| Compound | Space group | Case | Theory | net magnetization [Bohr magnetons per atom] |
|---|---|---|---|---|
| Zr2TiZn6 | P6/mmm | - | r2SCAN meta-GGA | 0.00 |
| K2TeSe | Pnma | - | HSE06+D3 | 0.00 |
| ScTaSbO6 | P42nm | - | r2SCAN meta-GGA | 0.00 |
| Mn3Co3Ni2 | Immm | +3% biaxial strain in the (100) plane | r2SCAN meta-GGA | 1.86 |
| MgPuF5 | C2/c | - | r2SCAN+U | 0.00 |
| Fe2Pt3Pd2 | C2/m | spins parallel | HSE06 hybrid DFT | 1.17 |
| NiPt2Ag | P4/mmm | - | r2SCAN meta-GGA | 0.41 |
| Ba2CaOs3O12 | C2 | - | r2SCAN meta-GGA | 0.00 |